Calculated properties

Formula; Space group; Theory; Remark; Result
Br2FTi; Immm; r²SCAN+U+rVV10; -; compression modulus 31 GPa
AlInO6Sc2; P21/c; rev-vdW-DF2; doubtful: it includes the strain energy of another functional's geometry; energy of mixing ΔE_mix (reference states: ScAlO3 and ScInO3, both in space group Pnma) 19.76 meV/atom
In9Ni4Y11 (110); Cmmm; DFT (r2SCAN); -; surface energy γ 1.08 J/m^2
Na3O16Ti8; Pm; DFT (r2SCAN); -; "calculated density 4.06 g/cm^3; energy relative to competing phases 21 meV/atom; cohesive energy E_c 6.27 eV atom⁻¹; D(E_F) 0.26 per eV per atom"